compound, symmetry, theory, unit-cell volume [Å³], number of formula units Z
PbBr2, P42/mnm, SCAN, 227.0, 2